Computed values

Formula, Space group, Functional, Result, observed
monoclinic La3Au4Ga2, C2/m, r²SCAN, hull distance 17 meV/atom; cohesive energy E_c 4.34 eV atom⁻¹; N(E_F) 0.72 per eV per atom; bare electronic specific heat coefficient γ 15.39 mJ/(mol K²); density 10.47 g/cm3; spin-orbit-corrected formation energy per atom -0.907 eV atom⁻¹, -
orthorhombic BaYbCdP2, Cmc2_1, r2SCAN+rVV10, hull distance 0.0 meV/atom; cohesive energy E_c 3.73 eV atom⁻¹; N(E_F) 0.20 per eV per atom; bare electronic specific heat coefficient γ 2.30 mJ/(mol K²); density 6.29 g/cm3; spin-orbit-corrected formation energy per atom -1.151 eV atom⁻¹, -
orthorhombic Ca2PtZn, Amm2, r²SCAN, hull distance 13 meV/atom; cohesive energy E_c 3.53 eV atom⁻¹; N(E_F) 0.51 per eV per atom; bare electronic specific heat coefficient γ 4.84 mJ/(mol K²); density 5.81 g/cm3; spin-orbit-corrected formation energy per atom -0.674 eV atom⁻¹, -
Nb10Ge6P, P-31m, r²SCAN, hull distance 0.0 meV/atom; cohesive energy E_c 5.98 eV atom⁻¹; N(E_F) 0.51 per eV per atom; bare electronic specific heat coefficient γ 20.2 mJ/(mol K²); density 8.27 g/cm3, -
monoclinic Y6Bi2SbSe3, C2/m, r2SCAN+rVV10, hull distance 19 meV/atom; cohesive energy E_c 5.12 eV atom⁻¹; N(E_F) 0.40 per eV per atom; bare electronic specific heat coefficient γ 11.4 mJ/(mol K²); density 6.71 g/cm3; spin-orbit-corrected formation energy per atom -1.612 eV atom⁻¹, -
tetragonal La2TiIr4Ge3, P-4m2, r²SCAN, hull distance 8 meV/atom; cohesive energy E_c 6.18 eV atom⁻¹; N(E_F) 0.50 per eV per atom; bare electronic specific heat coefficient γ 11.7 mJ/(mol K²); density 11.59 g/cm3; spin-orbit-corrected formation energy per atom -0.901 eV atom⁻¹, -
orthorhombic ordered LaGe0.5Si0.5, Cmc2_1, r²SCAN, hull distance 19 meV/atom; cohesive energy E_c 4.97 eV atom⁻¹; N(E_F) 0.66 per eV per atom; bare electronic specific heat coefficient γ 3.12 mJ/(mol K²); density 5.96 g/cm3, -
rhombohedral KLi2Au2As2, R-3m, r²SCAN, hull distance 0.0 meV/atom; cohesive energy E_c 2.98 eV atom⁻¹; N(E_F) 0.14 per eV per atom; bare electronic specific heat coefficient γ 2.31 mJ/(mol K²); density 6.75 g/cm3; spin-orbit-corrected formation energy per atom -0.614 eV atom⁻¹, -
T-50 boron (B), -, r²SCAN, hull distance 97 meV/atom; cohesive energy E_c 6.09 eV atom⁻¹; N(E_F) 0.28 per eV per atom; bare electronic specific heat coefficient γ 0.65 mJ/(mol K²); density 2.33 g/cm3, "density 2.31 g/cm³ (α-tetragonal, possibly impurity-stabilised); B (phase not stated): cohesive energy 562.7 kJ/mol (atomisation enthalpy)"
tetragonal Pd4Si, P4/nbm, r²SCAN, hull distance 39 meV/atom; cohesive energy E_c 4.67 eV atom⁻¹; N(E_F) 0.40 per eV per atom; bare electronic specific heat coefficient γ 4.70 mJ/(mol K²); density 10.03 g/cm3, "Pd4Si (amorphous): Sommerfeld coefficient 1.55 ×10⁻⁴ k_B/K per atom (specific heat), density 10.25 g/cm³"
Pt5SiAs, P4/mmm, r²SCAN, hull distance 166 meV/atom; cohesive energy E_c 5.45 eV atom⁻¹; N(E_F) 0.57 per eV per atom; bare electronic specific heat coefficient γ 9.38 mJ/(mol K²); density 16.38 g/cm3; spin-orbit-corrected formation energy per atom -0.272 eV atom⁻¹, -
FeCoPd6, P4/mmm, r²SCAN, hull distance 36 meV/atom; cohesive energy E_c 4.32 eV atom⁻¹; N(E_F) 0.67 per eV per atom; bare electronic specific heat coefficient γ 12.64 mJ/(mol K²); density 10.91 g/cm3, -
cubic Mn3Fe8Si5, Pm-3m, r²SCAN, hull distance 86 meV/atom; cohesive energy E_c 4.61 eV atom⁻¹; N(E_F) 0.36 per eV per atom; bare electronic specific heat coefficient γ 13.8 mJ/(mol K²); density 7.35 g/cm3, -
RuIrZnGa, F-43m, r²SCAN, hull distance 73 meV/atom; cohesive energy E_c 4.70 eV atom⁻¹; N(E_F) 0.88 per eV per atom; bare electronic specific heat coefficient γ 8.32 mJ/(mol K²); density 13.16 g/cm3; spin-orbit-corrected formation energy per atom -0.263 eV atom⁻¹, -
Ca2Ni4Ge3Si, P-4m2, r²SCAN, hull distance 33 meV/atom; cohesive energy E_c 4.46 eV atom⁻¹; N(E_F) 0.50 per eV per atom; bare electronic specific heat coefficient γ 11.8 mJ/(mol K²); density 5.90 g/cm3, -
Ru2CuZn, P4mm, r²SCAN, hull distance 71 meV/atom; cohesive energy E_c 4.49 eV atom⁻¹; N(E_F) 0.47 per eV per atom; bare electronic specific heat coefficient γ 4.40 mJ/(mol K²); density 10.54 g/cm3, -